{"compound": "CdTlF6", "space_group": "R-3", "method": "PET-MAD-S 1.6 (machine-learned potential)", "remark": "doubtful: it relaxed to a cell whose proportions differ from the given one's by over 8%", "conventional cell volume (hexagonal axes, Z = 3) [Å³]": 362.9}
{"compound": "Ni₈W", "space_group": "No. 139", "method": "DFT-HSE06", "conventional cell volume (18 atoms) [Å³]": 196.5}
{"compound": "Al2NP", "space_group": "P3m1", "method": "r2SCAN+rVV10", "conventional cell volume [Å³]": 119.2, "number of formula units Z": 2}
{"compound": "Cd₄Hg₃ZnTe₈", "space_group": "No. 5", "method": "DFT-PBEsol", "conventional cell volume (32 atoms) [Å³]": 1072}
{"compound": "CdPb₃Te₄", "space_group": "No. 123", "method": "DFT-PBEsol", "conventional cell volume [Å³]": 255.6, "number of atoms in the cell": 8}
{"compound": "ZnPtBa", "space_group": "No. 194", "method": "r2SCAN+rVV10", "conventional cell volume (6 atoms) [Å³]": 153.2}
{"compound": "InAlPAs", "space_group": "Pmm2", "method": "DFT (LDA)", "conventional cell volume [Å³]": 94.09, "number of formula units Z": 1}
{"compound": "cubic boron monoarsenide", "space_group": "No. 216", "method": "PET-OMat-S (machine-learned potential)", "conventional cell volume (8 atoms) [Å³]": 111.9}
{"compound": "ZrNi2", "space_group": "Fd-3m", "method": "mBEEF", "conventional cell volume (Z = 8) [Å³]": 326.4}
{"compound": "chalcopyrite CuInSe2", "space_group": "I-42d", "method": "PET-OMat-S+D3(BJ) (machine-learned potential)", "conventional cell volume (Z = 4) [Å³]": 389.4, "volume per atom [Å³]": 24.34}
{"compound": "AuNb₂C", "space_group": "No. 160", "method": "DFT-HSE06", "conventional cell volume (hexagonal axes, 12 atoms) [Å³]": 177.5}
{"compound": "silver hexafluorogermanate (Ag₂GeF₆)", "space_group": "No. 162", "method": "r2SCAN+D4", "conventional cell volume [Å³]": 124.3, "number of formula units Z": 1, "volume per atom [Å³]": 13.81}
{"compound": "B20 cobalt monosilicide", "method": "GFN1-xTB (tight binding)", "conventional cell volume [Å³]": 91.88, "number of atoms in the cell": 8}
{"compound": "LiHIBr", "space_group": "No. 8", "method": "PET-OMat-S (machine-learned potential)", "conventional cell volume (Z = 2) [Å³]": 225.2}
{"compound": "Pd₅LiP", "space_group": "No. 123", "method": "DFT-r2SCAN", "conventional cell volume [Å³]": 102.9, "number of formula units Z": 1}
{"compound": "GdHg3", "space_group": "P63/mmc", "method": "DFT-r2SCAN", "conventional cell volume (8 atoms) [Å³]": 190.6, "volume per atom [Å³]": 23.82}